Calculated properties

Calculations on F at the S position in SrS₃ (strontium trisulfide) in No. 113 (Wyckoff site 4e at 0.18, 0.68, 0.47, growth conditions giving the lowest defect formation energy) with r2SCAN with HSE06 band edges yield a defect formation enthalpy with the Fermi energy at midgap of 1.22 eV. Calculations on F at the Se position in Cu₃GaAl₂Se₆ in No. 5 (4c site (0.25, 0.38, 0.0), most favorable growth conditions for this defect) with r2SCAN with HSE06 band edges (remark: further charges may be stable) yield a defect formation enthalpy with the Fermi energy at midgap of 2.31 eV. With r2SCAN+rVV10 with HSE06 band edges, we obtain for interstitial As in Ca₃AsCl₃ in No. 221 (in the growth regime where the defect forms most readily) a defect formation enthalpy with the Fermi energy at midgap of 2.20 eV. With r2SCAN with HSE06 band edges, we obtain for Cl on O's site in ZnSeO3 in Pnma (site 8d at 0.19 0.08 0.37, in the growth that favours it most) a defect formation enthalpy with the Fermi energy at midgap of 2.57 eV. Calculations on Te at the I position in Ba₃S₄I₂ in No. 15 (reservoirs: phases into which the host would decompose) with r2SCAN+rVV10 with HSE06 band edges yield a defect formation enthalpy with the Fermi energy at midgap of 0.52 eV. Calculations on interstitial O in α-Ga2O3 in R-3c (in the growth that favours it most) with r2SCAN with HSE06 band edges yield a defect formation enthalpy with the Fermi energy at midgap of 4.28 eV. With r2SCAN+rVV10 with HSE06 band edges, we obtain for a vacancy on the Se sublattice in SiSe₂ (silicon diselenide) in No. 122 (in the growth regime where the defect forms most readily) a defect formation enthalpy with the Fermi energy at midgap of 1.49 eV. Calculations on N at the S position in La₃MgAlS₇ in No. 173 (2b site (1/3, 2/3, 0.78), under the growth conditions most favorable for the defect) with r2SCAN with HSE06 band edges (remark: further charges may be stable) yield a defect formation enthalpy with the Fermi energy at midgap of 2.10 eV. With r2SCAN with HSE06 band edges, we obtain for a H interstitial defect in SrCaSn in No. 62 (in the growth regime where the defect forms most readily) (remark: further charges may be stable) a defect formation enthalpy with the Fermi energy at midgap of 0.60 eV. With r2SCAN with HSE06 band edges, we obtain for Al at the Be position in Zn₃BeSe₄ in No. 121 (in the growth regime where the defect forms most readily) a defect formation enthalpy with the Fermi energy at midgap of -0.08 eV. Calculations on Y at the Sr position in SrTeO₄ (strontium tellurate) in No. 60 (in the growth regime where the defect forms most readily) with r2SCAN with HSE06 band edges yield a defect formation enthalpy with the Fermi energy at midgap of 0.12 eV. With r2SCAN+rVV10 with HSE06 band edges, we obtain for Te at the P position in ZB indium phosphide (in the growth regime where the defect forms most readily) (remark: further charges may be stable) a defect formation enthalpy with the Fermi energy at midgap of 0.14 eV.